{"compound": "Cs2BiPuO6 (cesium bismuth plutonium oxide)", "space_group": "Fm-3m", "method": "r²SCAN+U", "unit cell volume (Z = 4) [Å³]": 687.2}
{"compound": "V12Zn3Ga intermetallic", "space_group": "Pmmm", "method": "r2SCAN", "unit cell volume (Z = 1) [Å³]": 219.2}
{"compound": "Y4IrAg3", "space_group": "P4/mmm", "method": "r²SCAN+rVV10", "unit cell volume [Å³]": 179.7, "number of formula units Z": 1}
{"compound": "Sr2MgPBi", "space_group": "P4/mmm", "method": "PBEsol", "unit cell volume [Å³]": 159.5, "number of atoms in the cell": 5}